Formula	Space group	Functional	Result
SrGe2	#166	r²SCAN	unit cell volume (hexagonal axes) 239.2 Å³; number of formula units Z 3
VTi3Si4	#47	GGA-PBE	unit cell volume (Z = 1) 113.8 Å³; volume per atom 14.22 Å³